Calculated properties

YMnS3 (Pnma, No. 62) | r2SCAN meta-GGA | rms displacement along one axis at 298 K (Y) 0.096 Å | rms displacement along one axis at 298 K (Mn) 0.097 Å | rms displacement along one axis at 298 K (S) 0.093 Å
ZrTi2O6 (P1, No. 1) | r2SCAN meta-GGA | volume 11 Å³/atom
InGa3As4 (P-43m), As on Ga's site | r2SCAN+rVV10 with HSE06 band edges | transition level above valence band (+2/+1) 0.29 eV | transition level below conduction band (+2/+1) 0.71 eV | transition level above valence band (+1/0) 0.67 eV | transition level below conduction band (+1/0) 0.33 eV
Mg3Au2Al7 (R-3m) | r2SCAN meta-GGA | formation energy -0.1 eV/atom
C6H6Li2O6 (C2/m, No. 12) | r2SCAN+rVV10 | rms displacement along one axis at 0 K (Li) 0.086 Å | rms displacement along one axis at 0 K (H) 0.143 Å | rms displacement along one axis at 0 K (C) 0.059 Å | rms displacement along one axis at 0 K (O) 0.070 Å
NbPtGe(210) slab (Pnma, No. 62), Ge termination above Nb | r2SCAN meta-GGA | outer atoms move out from slab middle (Ge) -0.06 Å
C9H5N (P-1, No. 2), at p = 1 GPa | r2SCAN+D3(BJ) | hole mass (harmonic mean over directions) 3.647 m_e
ZrZnAl4 (Cmmm, No. 65) | r2SCAN meta-GGA | field gradient Vzz (Zr) 0.44 ×10²¹ V/m² | field gradient's asymmetry (Zr) 0.97 | quadrupole coupling size (Zr) 1.87 MHz | highest NQR line (Zr) 0.498 MHz | field gradient Vzz (Zn) 5.58 ×10²¹ V/m² | field gradient's asymmetry (Zn) 0.05
NpS (Fm-3m) | PET-OMat-S (machine-learned potential) | longitudinal speed of sound in a polycrystal 3.651 km/s | transverse speed of sound in a polycrystal 2.026 km/s | elastic Debye temperature 244.1 K
YRhAl (Pnma, No. 62) | r2SCAN meta-GGA | superconducting temperature at other mu star (0.10) 2.2 K | superconducting temperature at other mu star (0.16) 0.76 K
KGeSb (P63mc, No. 186) | PET-OMAD-S (machine-learned potential) | shear modulus (Hill average) 15.54 GPa | Young's modulus (Hill average) 39.09 GPa | elastic constant C11 47.90 GPa | elastic constant C12 15.44 GPa | elastic constant C13 17.62 GPa | elastic constant C33 44.59 GPa
Na3V(BO3)(PO4) (P21/m, No. 11) | HSE06 hybrid DFT | calculated least direct gap 3.36 eV
Na2SnGeCl6 (R3) | r2SCAN meta-GGA | formation energy -1.4 eV/atom
K3NaRe2O9 (P63/mmc, No. 194) | r2SCAN shifted to the HSE06 gap | refractive index at long wavelengths 1.95 | electronic permittivity 3.80 | refractive index at 589 nm 2.01 | birefringence at long wavelengths 0.054 | birefringence at 589 nm 0.061 | Abbe number 21
Ba3Zn2Sn2 (C2/m, No. 12), Y-for-Ba substitution (8-fold site), 1-in-12 replacement | SevenNet-0 (machine-learned potential) | substitution energy 0.2 eV
HoOCl (P4/nmm, No. 129), valence-band holes | r2SCAN + spin-orbit coupling | Seebeck coefficient at 900 K (doping 1e+18 per cm³) 846 μV/K | Seebeck coefficient at 900 K (doping 1e+19 per cm³) 648 μV/K | Seebeck coefficient at 900 K (doping 1e+20 per cm³) 451 μV/K | Seebeck coefficient at 900 K (doping 1e+21 per cm³) 261 μV/K
RhAu3Zn4 (P4/mmm, No. 123) | r2SCAN meta-GGA | reflectance (450 nm) 57 % | reflectance (550 nm) 71 % | reflectance (633 nm) 75 % | reflectance (650 nm) 76 %
GeSbTe3 (P-31m, No. 162) | HSE06 hybrid DFT | magnetic moment 0.0 μB/atom
Sr14Sn3As12 (R3) | r2SCAN+rVV10 and r2SCAN | largest shear thickness coupling k2 1.5 % | largest clamped film e31f 0.23 C/m² | largest harvesting figure 0.28 GPa
AlAs(110) with a TaTe4(100) overlayer | r2SCAN+rVV10 | shortest distance across 2.66 Å | interface dipole 0.26 eV
Fr5PaO5 (C2/m, No. 12) | r2SCAN+rVV10 | electrons per atom (filled shells, Pa 6d) 1.8 | band centre from the valence band top (filled shells, Pa 6d) -2.16 eV | electrons per atom (filled shells, Pa 5f) 1.6 | band centre from the valence band top (filled shells, Pa 5f) -1.10 eV | electrons per atom (filled shells, O 2p) 5.0 | band centre from the valence band top (filled shells, O 2p) -1.27 eV
C20F18 (C2) | r2SCAN+D4 | formation energy -0.9 eV/atom
Bi2CuF12 (P-1, No. 2) | r2SCAN+U+rVV10 | volume 13 Å³/atom
AlAs, vacancy on the Al sublattice | HSE06 hybrid DFT (remark: v_Al can rearrange into a lower defect) | net spin moment (charge -2) 1 μB | net spin moment (charge -3) 0 μB